Computed values

1. Co3MnO4 (space group I4/mmm): r2SCAN+U, harmonic, at constant volume harmonic lattice specific heat at T = 298 K at the r²SCAN+U level 168.0 J/(mol K)
2. Mn2BiO6 (space group P-31m, no. 162): r2SCAN+U, harmonic, at constant volume harmonic lattice specific heat at T = 298 K at the r²SCAN+U level 166.5 J/(mol K)